DFT results

TaRu3Si2 (P4/mmm) by vdW-DF-cx → cell volume V 80.55 Å³, number of atoms in the cell 6
Ti2TaSi6 (C222) by WC → cell volume V 253.3 Å³, number of formula units Z 2, volume per atom 14.07 Å³
WSSe (P3m1) by GFN1-xTB (tight binding) (remark: doubtful: it relaxed to a cell whose proportions differ from the given one's by over 8%) → cell volume V 214.3 Å³, number of atoms in the cell 12
YGaO₃ (R32) by r2SCAN+D3(BJ)-ATM → cell volume V (hexagonal axes, Z = 6) 358.9 Å³